DFT results

ScNbMo4 (F-43m); r2SCAN; ε″ (interband, 0.5 eV): 23; ε″ (interband, 0.75 eV): 28; ε″ (interband, 1 eV): 44; ε″ (interband, 1.25 eV): 53; ε″ (interband, 1.5 eV): 51; ε″ (interband, 2 eV): 41
Ca2NiSi2 (C2/m); r2SCAN; heat of formation: -0.5 eV/atom
Li5NCl2 (R-3m), holes; r2SCAN + spin-orbit coupling; largest ratio of power factor to scattering time at room temperature: 12 ×10¹⁰ W/(m K² s); largest ratio of power factor to scattering time at 600 K: 23 ×10¹⁰ W/(m K² s); largest ratio of power factor to scattering time at 900 K: 33 ×10¹⁰ W/(m K² s)
LaRhAs (P63/mmc); r2SCAN (remark: metallic, and in good metals electrons carry most of the heat); Pugh ratio (K/G): 4.04; longitudinal elastic wave velocity (vl): 4.27 km s⁻¹; sound velocity vT (shear mode): 1.84 km s⁻¹; Debye sound velocity vD: 2.08 km s⁻¹; TD: 221 K; κph,min: 0.56 W/m·K
La4CuAu2Sb8 (I-42m); r2SCAN+rVV10; ρ × λ (worst axis): 51.0 ×10⁻¹⁶ Ω m²
MgAgAs-type ScAuSn, barium dopant on a gold site (BaAu); r2SCAN with HSE06 band edges; charge-state transition level (0/+) referenced to the VBM: 0.09 eV; charge-state transition level (0/+) under the CBM: 0.21 eV
TcC5O5Br (Pnma); r2SCAN+rVV10; distance to the convex hull: 200 meV atom⁻¹; cohesive energy Ec: 5.86 eV/atom; density: 2.67 g/cm^3
MgY2HfO6 (R3); HSE06+BSE; lowest direct exciton binding energy: 0.712 eV; spectral position of the lowest-energy bright exciton: 5.873 eV; photon energy at which the absorption coefficient reaches 10 μm⁻¹: 5.777 eV; reflectance (589 nm): 12.07 %; RI at 589 nm: 2.064